Computed values

r2SCAN predicts that KNaS2O7 (P-1) has a K0 of 27 GPa.
r2SCAN predicts that Ta4C2AsP (P-6m2) has a K0 of 242 GPa.